{"formula": "AgYZn₁₁", "sg": "C2/m", "xc": "r²SCAN", "remark": "metallic, and in good metals electrons carry most of the heat", "bulk over shear modulus": 1.82, "longitudinal sound speed [km/s]": 4.67, "transverse sound speed [km/s]": 2.63, "mean sound speed [km/s]": 2.93, "Debye temperature [K]": 350, "minimum lattice thermal conductivity [W/(m K)]": 0.89}
{"formula": "CGa₂Ru₂Sr₂", "sg": "C2/m", "xc": "r²SCAN", "remark": "metallic, and in good metals electrons carry most of the heat", "bulk over shear modulus": 1.49, "longitudinal sound speed [km/s]": 3.90, "transverse sound speed [km/s]": 2.32, "mean sound speed [km/s]": 2.57, "Debye temperature [K]": 278, "minimum lattice thermal conductivity [W/(m K)]": 0.63}
{"formula": "MnO₈Sn₂Sr₂", "sg": "C2/m", "xc": "r²SCAN+U", "bulk over shear modulus": 2.34, "longitudinal sound speed [km/s]": 5.79, "transverse sound speed [km/s]": 3.02, "mean sound speed [km/s]": 3.38, "Debye temperature [K]": 418, "minimum lattice thermal conductivity [W/(m K)]": 1.1}
{"formula": "F₇Mn₂", "sg": "P1̄", "xc": "r²SCAN+U+rVV10", "bulk over shear modulus": 2.38, "longitudinal sound speed [km/s]": 3.22, "transverse sound speed [km/s]": 1.67, "mean sound speed [km/s]": 1.87, "Debye temperature [K]": 236, "minimum lattice thermal conductivity [W/(m K)]": 0.66}
{"formula": "BBaO₄Y", "sg": "P2₁/m", "xc": "r²SCAN", "bulk over shear modulus": 3.00, "longitudinal sound speed [km/s]": 4.59, "transverse sound speed [km/s]": 2.20, "mean sound speed [km/s]": 2.48, "Debye temperature [K]": 315, "minimum lattice thermal conductivity [W/(m K)]": 0.91}
{"formula": "SSeW", "sg": "P3̄m1", "xc": "r²SCAN+rVV10", "bulk over shear modulus": 1.39, "longitudinal sound speed [km/s]": 3.61, "transverse sound speed [km/s]": 2.19, "mean sound speed [km/s]": 2.42, "Debye temperature [K]": 268, "minimum lattice thermal conductivity [W/(m K)]": 0.62}
{"formula": "Ni2AuAl2", "sg": "P4/mbm", "xc": "r²SCAN", "remark": "metallic, and in good metals electrons carry most of the heat", "bulk over shear modulus": 2.62, "longitudinal sound speed [km/s]": 5.19, "transverse sound speed [km/s]": 2.61, "mean sound speed [km/s]": 2.93, "Debye temperature [K]": 370, "minimum lattice thermal conductivity [W/(m K)]": 1.0}
{"formula": "Fe4Al3B2", "sg": "P4/mmm", "xc": "r²SCAN", "remark": "metallic, and in good metals electrons carry most of the heat", "bulk over shear modulus": 1.34, "longitudinal sound speed [km/s]": 7.94, "transverse sound speed [km/s]": 4.86, "mean sound speed [km/s]": 5.36, "Debye temperature [K]": 739, "minimum lattice thermal conductivity [W/(m K)]": 2.1}
{"formula": "Fe₂NPSr", "sg": "Cmcm", "xc": "r²SCAN", "remark": "metallic, and in good metals electrons carry most of the heat", "bulk over shear modulus": 1.33, "longitudinal sound speed [km/s]": 6.21, "transverse sound speed [km/s]": 3.81, "mean sound speed [km/s]": 4.20, "Debye temperature [K]": 513, "minimum lattice thermal conductivity [W/(m K)]": 1.3}
{"formula": "Hf2MoZn", "sg": "P4/mmm", "xc": "r²SCAN", "remark": "metallic, and in good metals electrons carry most of the heat", "bulk over shear modulus": 2.53, "longitudinal sound speed [km/s]": 4.11, "transverse sound speed [km/s]": 2.09, "mean sound speed [km/s]": 2.35, "Debye temperature [K]": 266, "minimum lattice thermal conductivity [W/(m K)]": 0.67}
{"formula": "As₃Rh₄Sr", "sg": "P4/mmm", "xc": "r²SCAN", "remark": "metallic, and in good metals electrons carry most of the heat", "bulk over shear modulus": 2.18, "longitudinal sound speed [km/s]": 4.58, "transverse sound speed [km/s]": 2.44, "mean sound speed [km/s]": 2.73, "Debye temperature [K]": 309, "minimum lattice thermal conductivity [W/(m K)]": 0.76}
{"formula": "AlBa₂Pd₄Sn", "sg": "P3̄m1", "xc": "r²SCAN", "remark": "metallic, and in good metals electrons carry most of the heat", "bulk over shear modulus": 2.74, "longitudinal sound speed [km/s]": 3.53, "transverse sound speed [km/s]": 1.75, "mean sound speed [km/s]": 1.97, "Debye temperature [K]": 200, "minimum lattice thermal conductivity [W/(m K)]": 0.46}
{"formula": "CuV4Se8", "sg": "F-43m", "xc": "r²SCAN", "remark": "metallic, and in good metals electrons carry most of the heat", "bulk over shear modulus": 3.04, "longitudinal sound speed [km/s]": 4.09, "transverse sound speed [km/s]": 1.96, "mean sound speed [km/s]": 2.20, "Debye temperature [K]": 240, "minimum lattice thermal conductivity [W/(m K)]": 0.60}
{"formula": "Mg2AuGa", "sg": "P21/m", "xc": "r²SCAN", "remark": "metallic, and in good metals electrons carry most of the heat", "bulk over shear modulus": 2.24, "longitudinal sound speed [km/s]": 3.88, "transverse sound speed [km/s]": 2.05, "mean sound speed [km/s]": 2.30, "Debye temperature [K]": 258, "minimum lattice thermal conductivity [W/(m K)]": 0.63}
{"formula": "Ca3Al3SbSi2O14", "sg": "P321", "xc": "r²SCAN", "bulk over shear modulus": 2.37, "longitudinal sound speed [km/s]": 7.10, "transverse sound speed [km/s]": 3.69, "mean sound speed [km/s]": 4.13, "Debye temperature [K]": 539, "minimum lattice thermal conductivity [W/(m K)]": 1.5}
{"formula": "Ag₂CuO₄Pt", "sg": "P2/m", "xc": "r²SCAN", "bulk over shear modulus": 4.37, "longitudinal sound speed [km/s]": 4.62, "transverse sound speed [km/s]": 1.93, "mean sound speed [km/s]": 2.19, "Debye temperature [K]": 276, "minimum lattice thermal conductivity [W/(m K)]": 0.85}